Calculated properties

crystal & space group & method & result \\
\hline
IrPdPt2 & P4/mmm & r²SCAN & ⟨q_Bader⟩(Ir) 0.16 e; ⟨q_Bader⟩(Pd) 0.08 e; ⟨q_Bader⟩(Pt) -0.12 e \\
Ca3Na2O6Pb & C2/m & r²SCAN & ⟨q_Bader⟩(Na) 0.86 e; ⟨q_Bader⟩(Ca) 1.54 e; ⟨q_Bader⟩(Pb) 1.95 e; ⟨q_Bader⟩(O) -1.38 e \\
Al2Eu2Ge4Sr & C2/m & r²SCAN & ⟨q_Bader⟩(Sr) 1.37 e; ⟨q_Bader⟩(Eu) 1.23 e; ⟨q_Bader⟩(Al) 1.49 e; ⟨q_Bader⟩(Ge) -1.70 e \\
dititanium trisulfide (Ti2S3) & C2/m & r²SCAN & ⟨q_Bader⟩(Ti) 1.72 e; ⟨q_Bader⟩(S) -1.15 e \\
Ga2YZr2 & P4/mbm & r²SCAN & ⟨q_Bader⟩(Y) 1.31 e; ⟨q_Bader⟩(Zr) 0.95 e; ⟨q_Bader⟩(Ga) -1.61 e \\
K3NaSe6U2 & C2/m & r2SCAN+rVV10 & ⟨q_Bader⟩(K) 0.80 e; ⟨q_Bader⟩(Na) 0.86 e; ⟨q_Bader⟩(U) 1.98 e; ⟨q_Bader⟩(Se) -1.20 e \\
LiLa3SnS7 & P63 & r²SCAN & ⟨q_Bader⟩(Li) 0.89 e; ⟨q_Bader⟩(La) 1.96 e; ⟨q_Bader⟩(Sn) 1.60 e; ⟨q_Bader⟩(S) -1.20 e \\
CuH4Li3 & Pmn21 & r²SCAN & ⟨q_Bader⟩(Li) 0.87 e; ⟨q_Bader⟩(Cu) 0.15 e; ⟨q_Bader⟩(H) -0.69 e \\
La2Ga2Sn & Cmcm & r²SCAN & ⟨q_Bader⟩(La) 1.36 e; ⟨q_Bader⟩(Ga) -0.73 e; ⟨q_Bader⟩(Sn) -1.26 e \\
Y2GeSb & Cmcm & r2SCAN+rVV10 & ⟨q_Bader⟩(Y) 1.63 e; ⟨q_Bader⟩(Ge) -1.50 e; ⟨q_Bader⟩(Sb) -1.77 e \\
CaLaP2Pd5 & P4/mmm & r²SCAN & ⟨q_Bader⟩(Ca) 1.35 e; ⟨q_Bader⟩(La) 1.67 e; ⟨q_Bader⟩(Pd) -0.43 e; ⟨q_Bader⟩(P) -0.44 e \\
Ge4In2Sr3Zn2 & P-3m1 & r²SCAN & ⟨q_Bader⟩(Sr) 1.40 e; ⟨q_Bader⟩(Zn) -0.11 e; ⟨q_Bader⟩(In) 0.37 e; ⟨q_Bader⟩(Ge) -1.18 e \\